Calculated properties

RuNiPt4 (Amm2) | DFT-HSE06 | calculated energy band gap: 0.00 eV